Calculated properties

monoclinic Al₂Ge₃Y₂ [C2/m] by r2SCAN => elastic constant C46 14.4 GPa
BaScGe [P4/nmm] by r2SCAN => elastic constant C11 82.3 GPa, elastic constant C12 6.1 GPa, elastic constant C13 30.6 GPa, elastic constant C33 46.9 GPa, elastic constant C44 13.5 GPa, elastic constant C66 27.4 GPa
CaLa4Cu6S10 [P-1] by r2SCAN => elastic constant C11 105 GPa, elastic constant C12 52.5 GPa, elastic constant C13 52.7 GPa, elastic constant C22 150 GPa, elastic constant C23 52.8 GPa, elastic constant C33 125 GPa
monoclinic AgAlO₈Se₂ [C2/m] by r2SCAN => elastic constant C46 14.7 GPa
orthorhombic B₂Ba₃N₄ [P2₁2₁2₁] by r2SCAN => elastic constant C44 15.7 GPa, elastic constant C55 34.9 GPa, elastic constant C66 23.6 GPa
triclinic Ca₄N₄Ta [P-1] by r2SCAN => elastic constant C45 21.3 GPa, elastic constant C46 4.9 GPa, elastic constant C56 -5.6 GPa
orthorhombic Pt₃Rb₂Se₆U [Fmmm] by r2SCAN+rVV10 => elastic constant C11 66.1 GPa, elastic constant C12 14.2 GPa, elastic constant C13 34.1 GPa, elastic constant C22 28.6 GPa, elastic constant C23 14.1 GPa, elastic constant C33 66.7 GPa
cubic Gd₃OSc [Pm-3m] by r2SCAN => elastic constant C11 93.1 GPa, elastic constant C12 48.6 GPa, elastic constant C44 47.6 GPa
orthorhombic Si₆Ta₂Ti [C222] by r2SCAN => elastic constant C44 129 GPa, elastic constant C55 133 GPa, elastic constant C66 157 GPa
triclinic Cr₃NiO₂₄P₆Te₂ [P1] by r2SCAN+U => elastic constant C44 56.3 GPa, elastic constant C55 58.8 GPa, elastic constant C66 55.4 GPa, elastic constant C14 -13.7 GPa, elastic constant C15 10.9 GPa, elastic constant C16 1.0 GPa
CaCuF5 [C2/c] by r2SCAN => elastic constant C44 38.3 GPa, elastic constant C55 57.1 GPa, elastic constant C66 18.7 GPa, elastic constant C15 51.2 GPa, elastic constant C25 -19.7 GPa, elastic constant C35 -25.2 GPa
orthorhombic Al₆La₅Y [Immm] by r2SCAN => elastic constant C44 53.6 GPa, elastic constant C55 10.7 GPa, elastic constant C66 51.6 GPa
hexagonal BBaFO₃Zn [P-6] by r2SCAN => elastic constant C11 154 GPa, elastic constant C12 76.6 GPa, elastic constant C13 61.2 GPa, elastic constant C33 129 GPa, elastic constant C44 23.6 GPa
Ca3La2Rh2 [C2/m] by r2SCAN => elastic constant C44 17.8 GPa, elastic constant C55 14.9 GPa, elastic constant C66 17.4 GPa, elastic constant C15 -2.5 GPa, elastic constant C25 -2.7 GPa, elastic constant C35 -0.7 GPa
C9H10NO9Sm [P-1] by r2SCAN+rVV10 => elastic constant C24 -0.6 GPa, elastic constant C25 2.7 GPa, elastic constant C26 1.4 GPa, elastic constant C34 -2.6 GPa, elastic constant C35 18.1 GPa, elastic constant C36 -1.3 GPa
cubic Fe₃NiSi [P2₁3] by r2SCAN => elastic constant C11 293 GPa, elastic constant C12 132 GPa, elastic constant C44 86.1 GPa
orthorhombic Ag₂IrZn₈ [Immm] by r2SCAN => elastic constant C11 186 GPa, elastic constant C12 87.7 GPa, elastic constant C13 107 GPa, elastic constant C22 136 GPa, elastic constant C23 91.1 GPa, elastic constant C33 124 GPa
orthorhombic GeMgNi [Pnma] by r2SCAN => elastic constant C11 172 GPa, elastic constant C12 40.3 GPa, elastic constant C13 75.5 GPa, elastic constant C22 209 GPa, elastic constant C23 87.3 GPa, elastic constant C33 184 GPa
tetragonal InLa₆Sb [P4/mmm] by r2SCAN => elastic constant C11 62.3 GPa, elastic constant C12 31.7 GPa, elastic constant C13 31.4 GPa, elastic constant C33 65.7 GPa, elastic constant C44 30.3 GPa, elastic constant C66 27.0 GPa
orthorhombic Nb₂PS₁₀ [P2₁2₁2] by r2SCAN+rVV10 and r2SCAN => elastic constant C11 93.9 GPa, elastic constant C12 9.9 GPa, elastic constant C13 12.0 GPa, elastic constant C22 22.1 GPa, elastic constant C23 3.2 GPa, elastic constant C33 21.0 GPa
triclinic C₁₃H₉BrN₂ [P-1] by r2SCAN+rVV10 => elastic constant C24 -3.0 GPa, elastic constant C25 0.1 GPa, elastic constant C26 -3.8 GPa, elastic constant C34 2.3 GPa, elastic constant C35 1.7 GPa, elastic constant C36 -1.8 GPa
orthorhombic CoGa₄Sc [Cmcm] by r2SCAN => elastic constant C11 178 GPa, elastic constant C12 56.0 GPa, elastic constant C13 87.6 GPa, elastic constant C22 197 GPa, elastic constant C23 82.2 GPa, elastic constant C33 135 GPa
orthorhombic B₄CrW₃ [Amm2] by r2SCAN => elastic constant C11 557 GPa, elastic constant C12 200 GPa, elastic constant C13 202 GPa, elastic constant C22 533 GPa, elastic constant C23 222 GPa, elastic constant C33 560 GPa
monoclinic Ca₂O₆RuY [Pc] by r2SCAN => elastic constant C44 72.8 GPa, elastic constant C55 52.5 GPa, elastic constant C66 75.3 GPa, elastic constant C15 0.0 GPa, elastic constant C25 19.7 GPa, elastic constant C35 -17.5 GPa